Simulation summary

Ga₄Sr in I4/mmm, tetragonal by r²SCAN+rVV10 => formation energy -0.49 eV/atom
Mn₂AsTe in I-42d, tetragonal by DFT-r2SCAN => formation energy -0.32 eV/atom
C₄H₅CoN₉ in P2₁/c, monoclinic by r²SCAN+rVV10 => formation energy 0.13 eV/atom
CaAg0.5Pt0.5Sb in Pnma, random alloy by DFT-r2SCAN => formation energy -0.90 eV/atom
BaInCl3 in P21/m by r²SCAN+rVV10 => formation energy -2.16 eV/atom
Sc3CrO6 in R-3 by DFT-HSE06 => formation energy -3.40 eV/atom
Au₂Mo₄Ca in I4/mmm, tetragonal by DFT-r2SCAN => formation energy 0.51 eV/atom
C₁₀H₁₂N₂O₂ in P-1, triclinic by r²SCAN+rVV10 => formation energy -0.17 eV/atom
CuAg₂F₆ in P2₁/c, monoclinic by DFT-r2SCAN => formation energy -1.49 eV/atom
NiTaB in P2₁/m, monoclinic by DFT-r2SCAN => formation energy -0.65 eV/atom
CoAsO₄ in I4₁md, tetragonal by r²SCAN+U => formation energy -1.30 eV/atom
Ir₃Cr in P6₃/mmc, hexagonal by DFT-r2SCAN => formation energy -0.21 eV/atom
Ru₂Ni₁₃Y₃ in Cmmm, orthorhombic by DFT-r2SCAN => formation energy -0.24 eV/atom
ordered SnI₁.₇₅Br₀.₂₅ in P3m1, trigonal by r²SCAN+rVV10 => formation energy -0.55 eV/atom
Mn₉TaHf₂ in R-3m, rhombohedral by DFT-r2SCAN => formation energy 0.02 eV/atom
In₂Ga₂Co₃ in R-3m, rhombohedral by SOGGA (remark: doubtful: it includes the strain energy of another functional's geometry) => formation energy -0.06 eV/atom